Simulation summary

formula, symmetry, method, result
L12 CrPd3, Pm-3m, r²SCAN, density of states within about 0.4 eV of the Fermi level 1.108 states/eV per atom; largest spin moment on one atom 3.573 μB
Ag2MgFeF7, Imma, r2SCAN+U, Neel temperature 4.3 K; mean field temperature 6.3 K; Curie Weiss temperature -7.0 K; magnon bandwidth 0.66 meV; fastest magnon speed 0.38 km/s; slowest magnon speed 0.25 km/s